Computed values

[r2SCAN+rVV10] Ge₃Te₂Se [P3̄m1]: electric field gradient Vzz at Te = 2.59 ×10²¹ V/m², (Vxx − Vyy)/Vzz at the Te site = 0.00, electric field gradient Vzz at Se = -5.50 ×10²¹ V/m², (Vxx − Vyy)/Vzz at the Se site = 0.00
[r2SCAN] CaAgCs₂F₆ [P4/mmm]: electric field gradient Vzz at Cs = -0.33 ×10²¹ V/m², (Vxx − Vyy)/Vzz at the Cs site = 0.00, modulus of the cesium nuclear quadrupole coupling e²Qq/h = 0.027 MHz, position of the highest-frequency peak in the cesium NQR spectrum = 0.006 MHz, electric field gradient Vzz at Ag = 4.51 ×10²¹ V/m², (Vxx − Vyy)/Vzz at the Ag site = 0.00